First-principles data

2H-WSe₂ (P6₃/mmc)
functional: r²SCAN+rVV10
heat capacity per unit mass at 300 K: 0.203 kJ/(kg K)

Cd₆TeS₅ (P31m)
functional: DFT-PBEsol
remark: doubtful
static relative permittivity: 10

stannite-type CuMn₂InSe₄, (001) in-plane biaxial strain of -2.25%
functional: DFT-r2SCAN
min. optical phonon freq. at Γ (imag. as negative): 57.26 cm-1

La₅Si₄ (P4₁2₁2), face: (0 0 1), rich: Si
functional: DFT-r2SCAN
minimum surface energy among (001) terminations at the Si-rich end of the chemical potential range: 0.86 J/m²

Cs₃Ce₂SnS₆ (C2/m)
functional: r²SCAN+rVV10
partial DOS of Ce 5d states at EF per eV and Ce atom: 0.004
partial DOS of Ce 4f states at EF per eV and Ce atom: 5.37
partial DOS of Sn 5s states at EF per eV and Sn atom: 0.00
partial DOS of Sn 5p states at EF per eV and Sn atom: 0.004
partial DOS of S 3p states at EF per eV and S atom: 0.004

Ho₂Co₂Al (Immm)
functional: DFT-r2SCAN
average Bader volume of Ho: 16.9 Å^3
average Bader volume of Co: 20.8 Å^3
average Bader volume of Al: 15.8 Å^3

ScAs₃S₆ (P2₁/m)
functional: r²SCAN + SOC
remark: The undoped crystal's own electrons and holes change the coefficient by 10 μV/K or more up to 10¹⁸ per cm³ at 600 K and up to 10¹⁹ at 900 K, and the second set's often at heavier doping and lower temperature too. Those values, of which some even have their sign reversed, hang on the gap, and on giving electrons and holes the same relaxation time. r2SCAN usually makes a gap too narrow. HSE06 gives these bands a gap of 1.25 eV
intrinsic Seebeck coefficient along the direction of highest electrical conductivity at 600 K: -476 uV/K
intrinsic Seebeck coefficient along the direction of highest electrical conductivity at 900 K: -327 uV/K
600 K undoped thermopower along the axis of second-highest σ: 74 uV/K
900 K undoped thermopower along the axis of second-highest σ: 34 uV/K
thermoelectric power of the undoped crystal along its least conducting principal axis at 900 K: 53 uV/K

CH₃O₃ (P2₁/c)
functional: r²SCAN+rVV10 shifted to the HSE06 gap
nb(589 nm): 1.50
principal refractive index at 589 nm (41° from a): 1.57
n at 589 nm along the indicatrix axis 27° from the crystallographic c axis: 1.65